First-principles data

DFT-PBEsol predicts that Sc2Co4SnGe (space group P4/nmm) (remark: another spin order may be lower) has a magnetic moment of 2.04 μB per formula unit.

DFT-PBEsol predicts that In1 Ni4 Pd1 (space group P6̄m2, hexagonal) (remark: another spin order may be lower) has a magnetic moment of 0.87 μB per formula unit.